Calculated properties

r²SCAN+U run on BaCoO5Yb2 (Pnma) finished: magnetic moment on the cobalt atom = 2.46 μB
r2SCAN run on Chevrel-phase CeMo6Se8 finished: magnetic moment on the cerium atom = 1.00 μB
r2SCAN run on AlFe14Si (P4/mmm) finished: magnetic moment on the aluminum atom = -0.14 μB, magnetic moment on the silicon atom = -0.12 μB
r2SCAN run on UPuN2 (R-3m) finished: magnetic moment on the uranium atom = -1.18 μB, magnetic moment on the plutonium atom = 4.40 μB, magnetic moment on the nitrogen atom = -0.03 μB
r²SCAN+U+rVV10 run on VHCl4 (C2/c) finished: magnetic moment on the vanadium atom = 1.76 μB
r2SCAN run on F12K2SrZn3 (R-3m) finished: magnetic moment on the zinc atom = 0.22 μB
r2SCAN run on NaLiUSe3 (C2/m) finished: magnetic moment on the uranium atom = 2.04 μB
r2SCAN run on BaNpF6 (Fm-3m) finished: magnetic moment on the neptunium atom = 2.58 μB
r²SCAN+U+rVV10 run on Cl6RhTlV (P312) finished: magnetic moment on the rhodium atom = 0.08 μB, magnetic moment on the vanadium atom = 2.43 μB
r2SCAN run on CoLa2 (P-1) finished: magnetic moment on the cobalt atom = 0.43 μB
r²SCAN+rVV10 run on Am2CeP3 (Immm) finished: magnetic moment on the cerium atom = 0.37 μB, magnetic moment on the americium atom = 6.04 μB
r2SCAN run on SrYIrO6 (P-31c) finished: magnetic moment on the iridium atom = 0.78 μB, magnetic moment on the oxygen atom = 0.12 μB
r²SCAN+rVV10 run on C10H12CuN6S2 (P21/c) finished: magnetic moment on the copper atom = 0.68 μB
r2SCAN run on Co5PdPt6 (Cmmm) finished: magnetic moment on the palladium atom = 0.32 μB
r2SCAN run on HfZrCu2 (P4/mmm) finished: magnetic moment on the hafnium atom = 0.22 μB, magnetic moment on the zirconium atom = 0.53 μB, magnetic moment on the copper atom = 0.09 μB
r2SCAN run on MoNi3Te4 (P-43m) finished: magnetic moment on the nickel atom = 0.37 μB, magnetic moment on the molybdenum atom = 0.14 μB, magnetic moment on the tellurium atom = 0.03 μB
r2SCAN run on B2BaO6Sc (R-3) finished: magnetic moment on the oxygen atom = 0.12 μB
r²SCAN+U+rVV10 run on Br6KV2 (C2/m) finished: magnetic moment on the vanadium atom = 2.26 μB
r²SCAN+U+rVV10 run on Cl6CrIr (C2) finished: magnetic moment on the chromium atom = 2.75 μB
r²SCAN+rVV10 run on BaBr6HgPa (P-31c) finished: magnetic moment on the protactinium atom = 0.97 μB
r2SCAN run on LaPaV2O8 (I-4) finished: magnetic moment on the protactinium atom = 0.18 μB
r²SCAN+U run on CoMn7O48P12 (P1) finished: magnetic moment on the cobalt atom = 3.07 μB